Calculated properties

* SiSn [P63mc]: optB88-vdW unit cell volume 111.3 Å³, number of atoms in the cell 4
* Li2Ti4Os2Rh3 [I4/mmm]: r2SCAN+rVV10 unit cell volume (22 atoms) 316.6 Å³, volume per atom 14.39 Å³
* RhCuGa2 [Cmme]: DFT (r2SCAN) unit cell volume 214.7 Å³, number of formula units Z 4
* SrGeNb2O8 [C2/m]: DFT (PBEsol) unit cell volume 359.9 Å³, number of formula units Z 2
* AgTlGeBr6 [P312]: r2SCAN+SOC unit cell volume 297.9 Å³, number of atoms in the cell 9, volume per atom 33.10 Å³
* In3Al2GaO9 [P-3m1]: DFT (PBE) unit cell volume (15 atoms) 162.3 Å³
* Ge3ZrO8 [P-4m2]: PET-MAD-S 1.6 (machine-learned potential) unit cell volume 124.3 Å³, number of formula units Z 1
* HfIrNi [P21/m]: PET-OMat-S (machine-learned potential) unit cell volume (6 atoms) 94.84 Å³
* Sr2RhGa [R3m]: r2SCAN+SOC unit cell volume (hexagonal axes, 12 atoms) 395.5 Å³
* Na2ScInI4Br2 [P-1]: DFT (r2SCAN) unit cell volume 373.5 Å³, number of formula units Z 1
* InSc3O6 [Cm]: DFT (PBE) unit cell volume 252.3 Å³, number of formula units Z 2
* KSbF6 [Fm-3m]: r2SCAN+SOC unit cell volume (32 atoms) 730.8 Å³, volume per atom 22.84 Å³
* SrPd3O6 [Cmmm]: DFT (r2SCAN) unit cell volume (20 atoms) 242.4 Å³, volume per atom 12.12 Å³
* Mn2NiBi2 [P6_3mc]: DFT (r2SCAN) unit cell volume 211.0 Å³, number of formula units Z 2
* GeSiCSn [P3m1]: DFT (PBE) unit cell volume 76.03 Å³, number of formula units Z 1, volume per atom 19.01 Å³
* Pt6Al3Ge2Si [P2_1]: DFT (PBEsol) unit cell volume 374.6 Å³, number of atoms in the cell 24